Calculated properties

According to r2SCAN meta-GGA, Pt₄Fe₅ (No. 139) has a perceptual lightness L* of 82, a redness (a*) of 1, a color parameter b* of 2 and a metric chroma C*_ab of 2.